Calculated properties

We ran r2SCAN meta-GGA on CuMg30AlO32 in P4/mmm and found that its electron effective mass in the ab plane is 0.38 m_0 and its electron effective mass along c is 0.37 m_0.
When tetragonal MoMg2O4 in P4_122 is calculated with r2SCAN+U, the electron effective mass in the ab plane is 2.3 m_0 and the electron effective mass along c is 4.9 m_0.
We ran r2SCAN meta-GGA on CsBe2(HPO4)(PO4) in P-1 and found that its electron mass 17° off the [1−1−1] direction is 0.50 m_0, its m_e* at 23° from b is 0.51 m_0 and its effective mass of electrons at an angle of 20° to the normal of the (100) plane is 0.54 m_0.
When monoclinic Al4Si2O9HF3 in Pc is calculated with r2SCAN meta-GGA, the effective mass of electrons at an angle of 12° to the normal of the (100) plane is 0.45 m_0 and the conduction-band effective mass normal to that direction is 0.46 m_0.